Calculated properties

Calculations on BiGaO3 [No. 54] with r²SCAN yield a bismuth electric field gradient (Vzz) of -45.2 ×10²¹ V/m², a Bi quadrupolar asymmetry parameter ηQ of 0.10, a magnitude of e²qQ/h at the Bi site of 461 MHz, a position of the highest-frequency peak in the bismuth NQR spectrum of 76.8 MHz, a gallium electric field gradient (Vzz) of -3.87 ×10²¹ V/m² and a Ga quadrupolar asymmetry parameter ηQ of 0.40.
Calculations on MgAg9In2 [No. 123] with r²SCAN yield a cell volume per atom of 18.1 Å³/atom.